| Crystal | Symmetry | Functional | Remark | Magnetic moment [μB per formula unit] |
|---|---|---|---|---|
| orthorhombic Ni₂IrZn | Pmm2 | r2SCAN | - | 0.21 |
| FePtSbO6 | P-31c | r²SCAN+U | - | 0.00 |
| wurtzite InN | P63mc | r²SCAN+rVV10 | - | 0.00 |
| CoPd2 | Pnma | optB88-vdW | - | 2.54 |
| rhombohedral Cd₃CoC₄O₁₂ | R-3 | r2SCAN | another spin order may be lower | 3.0 |
| tetragonal TaW₇ | P4/mmm | r2SCAN | - | 0.00 |
| CsNi3PbSn4 | P3m1 | r2SCAN | - | 0.00 |
| orthorhombic Li₃MgZn₂As₃ | Imm2 | r²SCANh | - | 0.00 |
| tetragonal MgAu₂O₄ | I4₁/a | r2SCAN | - | 0.00 |
| hexagonal BaTiSe₃ | P6₃mc | HSEsol | - | 0.00 |
| orthorhombic NaLaGe | Pnma | r2SCAN | - | 0.00 |
| orthorhombic SrMnNb₂N₄ | Cmcm | r2SCAN | - | 0.00 |